Formula; Space group; Case; Method; Remark; Result
FeAgF5; C2/c; -; r2SCAN+U; -; "electron effective mass along [010] 2.0 m_e; effective mass mn* for electrons 5° away from [101] 3.5 m_e; effective mass mn* for electrons 5° away from [10−1] 5.0 m_e"
Mg2Pt3Au3; Pmmm; -; r2SCAN; -; "⟨q_Bader⟩(Mg) 1.66 e; ⟨q_Bader⟩(Pt) -0.65 e; ⟨q_Bader⟩(Au) -0.45 e"
Mg2HfZr7Zn2; I4mm; +2% uniaxial strain along [001]; MACE-MPA-0 (machine-learned potential); -; lowest optical-branch frequency at the BZ center (negative for an imaginary mode) 65.08 cm⁻¹
4H-SiC (0001) covered by Sn; -; -; r2SCAN; -; interface energy 1.66 J/m2
aluminum vanadate; P-1; O interstitial; r2SCAN with HSE06 band edges; -; "zero-phonon line (ZPL) for hole capture at q = -1 2.52 eV; classical hole capture barrier (q = -1) 0.03 eV"
CuAu-ordered GaAs0.5P0.5; -; P monovacancy; DD-RSH-CAM; further charges may be stable; "(+/3+) thermodynamic transition level above the valence band edge 0.09 eV; (+/3+) thermodynamic transition level below the conduction band edge 1.81 eV; (−/+) thermodynamic transition level above the valence band edge 1.02 eV; (−/+) thermodynamic transition level below the conduction band edge 0.88 eV; (2−/−) thermodynamic transition level above the valence band edge 1.84 eV; (2−/−) thermodynamic transition level below the conduction band edge 0.06 eV"
CuSmSb2; P4/nmm; -; r2SCAN; -; "imaginary part of the interband dielectric function at 0.5 eV 22; imaginary part of the interband dielectric function at 0.75 eV 21; imaginary part of the interband dielectric function at 1 eV 18; imaginary part of the interband dielectric function at 1.25 eV 15; imaginary part of the interband dielectric function at 1.5 eV 15; imaginary part of the interband dielectric function at 2 eV 16"
GaMgF5; C2/c; ε_biax = -3.6% in the (100) plane; MACE-MPA-0 (machine-learned potential); -; mean atomic volume 11.6 Å3/atom
ordered Ba0.5Ca0.5InAs0.5P0.5; C2/m; -; MACE-MPA-0 (machine-learned potential); -; "polycrystalline shear modulus in the Voigt-Reuss-Hill approximation 15.99 GPa; isotropic Young's modulus in the Voigt–Reuss–Hill (VRH) scheme 41.21 GPa; Hill-averaged Poisson ratio 0.288; aggregate compressional wave velocity VP 3.331 km/s; vt (polycrystal) 1.817 km/s; θD^el 195.7 K"
epsilon-Hf3N2; -; -; r2SCAN; -; "imaginary part of the interband dielectric function at 0.5 eV 29; imaginary part of the interband dielectric function at 0.75 eV 30; imaginary part of the interband dielectric function at 1 eV 29; imaginary part of the interband dielectric function at 1.25 eV 30; imaginary part of the interband dielectric function at 1.5 eV 22; imaginary part of the interband dielectric function at 2 eV 15"
HgBa2O3; R-3m; -; SCAN+rVV10; -; mean atomic volume 22.4 Å3/atom
C14H18N2O; P-1; -; r2SCAN+rVV10; -; "E_hull 147 meV/atom; E_coh 4.76 eV/atom; crystal density 1.31 g/cc"
ordered Cd0.5Zn0.5SnAs2; I-4; -; r2SCAN+rVV10; -; "effective mass of conduction electrons within the a–b plane 0.022 m_e; electron effective mass along c 0.022 m_e"
MoMn2P12; C2/c; (20-1) surface, ending in P over P, P and P; r2SCAN; -; electron work function 5.31 eV
ordered Ta0.5Nb0.5C; P31m; neutral Ta interstitial, 36-site supercell, all Δμ = 0 relative to the elemental phases; r2SCAN; -; energy of formation 0.85 eV
ordered GeZr0.5Ti0.5O3; Pm; keeping the Ge2HfZrO6 lattice; HSE06; -; theoretical smallest valence-to-conduction band gap at the same k-point 3.722 eV
gallium monoxide; Immm; -; r2SCAN; -; average longitudinal optical (LO) phonon energy 64 meV
InZn3Y4; R-3m; -; r2SCAN; -; theoretical Eg 0.00 eV
PtCuAuZn; Pmmm; -; r2SCAN; -; "imaginary part of the interband dielectric function at 3 eV 10; imaginary part of the interband dielectric function at 5 eV 5.8"
PdZr5Ge2; Cmcm; He interstitial; r2SCAN; -; "binding energy for single-He insertion -2.05 eV; volume change on inserting one He atom 5.4 Å³; change in total cell magnetisation on addition of one helium atom 0.00 μ_B"
Fe3Ni8; C2/m; -; PBEsol; -; magnetization M 1.17 Bohr magnetons per atom
cubic Ir (100)/orthorhombic MgGeN2 (010) Schottky contact; -; -; r2SCAN+rVV10 with HSE06 band edges; this method failed a lab check: a barrier's change between two metals on one substrate; "electron barrier height 1.86 eV; hole barrier height 2.30 eV"
ZrMg2Sc3; P4/mmm; -; r2SCAN with the coupling to phonons; -; Sommerfeld coefficient γ (r2SCAN, SOC-corrected where applicable) 15.91 mJ/(mol K²)
R-3m SrCN2(01-12) on P4mm PbTiO3(100); -; -; r2SCAN+rVV10 with HSE06 band edges; -; "valence band offset of SrCN2 with respect to PbTiO3 0.12 eV; conduction band offset of SrCN2 with respect to PbTiO3 1.67 eV"
Rh2Nb; Cmmm; -; r2SCAN; -; "Nb 4d orbital occupancy per atom 4.0; band center ε_4d − EF of occupied Nb states -3.28 eV; Rh 4d orbital occupancy per atom 8.2; band center ε_4d − EF of occupied Rh states -3.25 eV"
walstromite (Ca2BaSi3O9); -; -; r2SCAN; -; "single-axis rms displacement u_rms (Ba, 298 K) 0.092 Å; single-axis rms displacement u_rms (Ca, 298 K) 0.089 Å; single-axis rms displacement u_rms (Si, 298 K) 0.073 Å; single-axis rms displacement u_rms (O, 298 K) 0.092 Å"
AlNiHf; Imma; -; r2SCAN; -; magnetization M 0.00 Bohr magnetons per atom
Mn2VTi; P4/mmm; -; r2SCAN; -; magnetization M 0.27 Bohr magnetons per atom
Gd3Co2Ge4; C2/m; -; r2SCAN; -; density of states at the Fermi energy 0.38 per eV per atom
La10Se19; P4_2/n; -; r2SCAN+rVV10; -; VB1–VB2 splitting 0.00 eV
Bi2Ti4O11; C2/m; -; r2SCAN; -; "first-order pressure coefficient of the electronic gap 4.7 meV/GPa; theoretical band gap volume deformation potential -0.66 eV; theoretical rate of change of the minimum vertical gap with the natural logarithm of volume -0.69 eV; bulk modulus 140 GPa"
BiGaTeO6; P312; at 300 K; r2SCAN; -; "cutoff frequency for 50% of the phonon heat transport 64 cm⁻¹; cutoff frequency for 90% of the phonon heat transport 278 cm⁻¹"